Simulation summary

DFT-r2SCAN run on CuRhAsO₆ (space group P3̄1c) finished: Cu magnetic moment = 0.85 μ_B, Rh magnetic moment = 0.65 μ_B, O magnetic moment = 0.21 μ_B
r2SCAN+U run on Ag₂MnF₆ (space group C2/m) finished: Mn magnetic moment = 2.58 μ_B
r2SCAN+rVV10 run on Ce2CuBr8 (space group P1) finished: Cu magnetic moment = 0.47 μ_B
DFT-r2SCAN run on CeGdZn2As2O2 (space group P4mm) finished: Ce magnetic moment = -0.91 μ_B, Gd magnetic moment = 6.85 μ_B